DFT results

Q: What does vdW-DF-cx give for TlSbP₂Se₆ (R3, no. 146)?
A: The E_exfol is 17.0 meV/Å^2.

Task: estimate the r²SCAN+rVV10 result for CdI2-type magnesium diiodide.
Answer: E_exfol 11.7 meV/Å^2

Q: What does r²SCAN+rVV10 give for CuBr-IV (P4/nmm)?
A: The E_exfol is 16.8 meV/Å^2.

Q: What does r²SCAN+D4 give for BiTeF (P63mc)?
A: The E_exfol is 18.4 meV/Å^2.

Task: estimate the r²SCAN+D3 result for α-titanium nitride iodide.
Answer: E_exfol 18.4 meV/Å^2, single-layer E_vac − E_VBM (E_vac − EF for a metal) 5.54 eV, areal magnetization of an isolated monolayer 0 μB per nm², theoretical ΔE (lowest direct gap − fundamental gap, free-standing 1L) 0.00 eV and theoretical bulk-to-monolayer band-gap widening 0.09 eV

Task: estimate the DFT (PBE) result for NbSeCl (R3m, no. 160).
Answer: E_exfol 1.9 meV/Å^2

Task: estimate the r²SCAN+D4 result for ZrTa₂Te₆ (P3̄1m, no. 162).
Answer: E_exfol 18.3 meV/Å^2 and exfoliation energy without dispersion correction 6.5 meV/Å^2

Q: What does vdW-DF3-opt2 give for Hf₂NbTe₂ (I4/mmm, no. 139)?
A: The E_exfol is 29.9 meV/Å^2.

Task: estimate the r²SCAN+rVV10 result for iron(III) oxychloride (FeOCl) (Pmmn, no. 59).
Answer: E_exfol 15.0 meV/Å^2

Task: estimate the r²SCAN+D4 result for aluminum fluoride oxide (AlOF) (Pmmn, no. 59) (orbitals: Al F O).
Answer: E_exfol 19.7 meV/Å^2, monolayer VBM Al(s) fraction 0.0 %, proportion of aluminum p states at the top of the valence band of a free-standing single layer 0.0 %, monolayer VBM F(s) fraction 0.0 %, proportion of fluorine p states at the top of the valence band of a free-standing single layer 1 % and monolayer VBM O(s) fraction 0.0 %

Task: estimate the r²SCAN+rVV10 result for TiOCl (Pmmn).
Answer: E_exfol 14.3 meV/Å^2

Q: What does r²SCAN+rVV10 give for Mg(HF)₂(BF₄)₂ (P2₁/c, no. 14)?
A: The E_exfol is 15.0 meV/Å^2, the single-layer E_vac − E_VBM (E_vac − EF for a metal) is 10.64 eV, the areal magnetization of an isolated monolayer is 0 μB per nm², the theoretical ΔE (lowest direct gap − fundamental gap, free-standing 1L) is 0.00 eV and the theoretical bulk-to-monolayer band-gap widening is 0.11 eV.